{"formula": "hexagonal V2GeN", "sg": "P6_3/mmc", "xc": "r²SCAN+DMFT at 600 K with a fixed double counting", "magnetic ions' share of the states at the poorer edge of the gap by DMFT, taken as 0 if there is no gap or a wide band sets it [%]": 0.00, "electronic heat capacity coefficient by DMFT [mJ/(mol K²)]": 11.96}
{"formula": "cubic Al6Fe5Si2", "sg": "I-43m", "case": "double counting: fixed, bands: r2scan, kelvin: 600", "xc": "r²SCAN+DMFT at 600 K with a fixed double counting", "magnetic ions' share of the states at the poorer edge of the gap by DMFT, taken as 0 if there is no gap or a wide band sets it [%]": 0.00, "electronic heat capacity coefficient by DMFT [mJ/(mol K²)]": 101}
{"formula": "orthorhombic CoNbB2", "sg": "Pnma", "xc": "PBEsol+DMFT at 600 K with a fixed double counting", "magnetic ions' share of the states at the poorer edge of the gap by DMFT, taken as 0 if there is no gap or a wide band sets it [%]": 0.00, "electronic heat capacity coefficient by DMFT [mJ/(mol K²)]": 9.32}
{"formula": "orthorhombic SnAuV5Nb", "sg": "Pmm2", "case": "double counting: fixed, bands: r2scan, kelvin: 600", "xc": "r²SCAN+DMFT at 600 K with a fixed double counting", "magnetic ions' share of the states at the poorer edge of the gap by DMFT, taken as 0 if there is no gap or a wide band sets it [%]": 0.00, "electronic heat capacity coefficient by DMFT [mJ/(mol K²)]": 53.6}
{"formula": "monoclinic TiHf3N", "sg": "C2/m", "xc": "PBEsol+DMFT at 600 K with a fixed double counting", "magnetic ions' share of the states at the poorer edge of the gap by DMFT, taken as 0 if there is no gap or a wide band sets it [%]": 0.00, "electronic heat capacity coefficient by DMFT [mJ/(mol K²)]": 14.5}
{"formula": "orthorhombic NiCoMg", "sg": "Amm2", "xc": "PBEsol+DMFT at 600 K with a fixed double counting", "magnetic ions' share of the states at the poorer edge of the gap by DMFT, taken as 0 if there is no gap or a wide band sets it [%]": 0.00, "electronic heat capacity coefficient by DMFT [mJ/(mol K²)]": 21.3}